Li2RhIn (F-43m) by DFT (r2SCAN) -> isochoric heat capacity (50 K) 23.6 J/(mol K), isochoric heat capacity (100 K) 49.6 J/(mol K), isochoric heat capacity (200 K) 78.4 J/(mol K), isochoric heat capacity (298 K) 88.8 J/(mol K), isochoric heat capacity (600 K) 96.8 J/(mol K), isochoric heat capacity (1000 K) 98.8 J/(mol K)
MnRhTeO6 (P-31c) by r2SCAN+U -> vibrational entropy (50 K) 8.1 J/(mol K), vibrational entropy (100 K) 34.2 J/(mol K), vibrational entropy (200 K) 99.0 J/(mol K), vibrational entropy (298 K) 159.3 J/(mol K), vibrational entropy (600 K) 292.5 J/(mol K), vibrational entropy (1000 K) 401.4 J/(mol K)